With r²SCAN, we obtain for HfTiInC (space group P-6m2) a field gradient Vzz (Hf) of 14.2 ×10²¹ V/m², a field gradient's asymmetry (Hf) of 0.00, a quadrupole coupling size (Hf) of 1155 MHz, a highest NQR line (Hf) of 247 MHz, a field gradient Vzz (Ti) of 2.11 ×10²¹ V/m² and a field gradient's asymmetry (Ti) of 0.00.
Calculations on Cs2Rb3TlI6 (space group C2/m) with r2SCAN+rVV10 yield a formation energy of -1.55 eV per atom.
With PET-OMat-S (machine-learned potential), we obtain for Sr2YScPt4Zn2 (space group C222) a volume of 22.5 Å³ per atom.
Calculations on Zn3SiO2F6 (space group P-3m1) with SevenNet-l3i5+D3(BJ) (machine-learned potential) yield an elastic constant C44 of 25.06 GPa and a Poisson's ratio (Hill average) of 0.287.
Calculations on CsPuH2Cl8 (space group P-1) with r2SCAN+rVV10 yield a field gradient Vzz (Cs) of -2.02 ×10²¹ V/m², a field gradient's asymmetry (Cs) of 0.49, a quadrupole coupling size (Cs) of 0.168 MHz, a highest NQR line (Cs) of 0.035 MHz, a field gradient Vzz (H) of 2.32 ×10²¹ V/m² and a field gradient's asymmetry (H) of 0.01.
Calculations on Ba3Yb2O5Te (space group P4/mmm) with r²SCAN yield an energy above hull of 0.0 meV/atom, a cohesive energy of 5.42 eV/atom, a density of 7.10 g/cm³ and a formation energy with spin-orbit coupling of -3.022 eV/atom.
Calculations on Ti2MoMn (space group P4/mmm) with r²SCAN yield a permittivity at 633 nm (ε1) of -3.4 and a permittivity at 633 nm (ε2) of 25.
With r²SCAN, we obtain for RbSnGe2As3 (space group Pnma) (temperature: 300) a lattice thermal conductivity along c at 300 K by the Boltzmann equation in r2SCAN of 0.33 W/(m K).
With r²SCAN, we obtain for Ba3SrRe2O9 (space group P6_3/m) a mean on site force constant (Ba) of 78 N/m, a mean on site force constant (Sr) of 159 N/m, a mean on site force constant (Re) of 676 N/m and a mean on site force constant (O) of 164 N/m.
Calculations on Rh2B3 (space group P6_3/mmc) with SCAN yield a density of states within about 0.2 eV of the Fermi level of 0.365 states/eV per atom.
With r²SCAN, we obtain for BaAu4Sn12 (space group Im-3) an interband ε2 (3 eV) of 15 and an interband ε2 (5 eV) of 4.7.
With r²SCAN, we obtain for V_Mg⁰ in MgIr2O6 (space group P4_2/mnm) (36-atom supercell, referenced to the pure elements) (remark: doubtful) a formation energy of 7.39 eV.
Calculations on Cr5Rh6As (space group Immm) with r²SCAN yield a plasma frequency of 2.55 eV, a rms Fermi velocity of 2.36 ×10⁵ m/s, a resistivity times mean free path of 19.3 ×10⁻¹⁶ Ω m², a lowest plasma frequency of 1.48 eV, a highest plasma frequency of 2.99 eV and a resistivity times mean free path along best axis of 14.5 ×10⁻¹⁶ Ω m².
Calculations on ThPuH5 (space group P4/mmm) with HSE06 yield a calculated band gap of 0.00 eV.
With r2SCAN + SOC, we obtain for In2GeS4 (space group Pnma) (remark: The undoped crystal's own electrons and holes change the coefficient by 10 μV/K or more up to 10¹⁸ per cm³ at 900 K, and the second set's often at heavier doping and lower temperature too. Those values hang on the gap, and on giving electrons and holes the same relaxation time. r2SCAN usually makes a gap too narrow. HSE06 gives these bands a gap of 1.30 eV) a undoped Seebeck coefficient (600 K) of -446 μV/K and a undoped Seebeck coefficient (900 K) of -318 μV/K.
Calculations on WSeS (tungsten sulfoselenide) (space group Pm) with vdW-DF3-opt2 yield a barrier to sliding of 1.87 meV/Å².